With r2SCAN meta-GGA, we obtain for YBO2Te (Cmc2_1) a constant-volume heat capacity at 50 K of 28.0 J/(mol K), a constant-volume heat capacity at 100 K of 54.0 J/(mol K), a constant-volume heat capacity at 200 K of 76.0 J/(mol K), a constant-volume heat capacity at 298 K of 88.0 J/(mol K), a constant-volume heat capacity at 600 K of 108.0 J/(mol K) and a constant-volume heat capacity at 1000 K of 117.5 J/(mol K).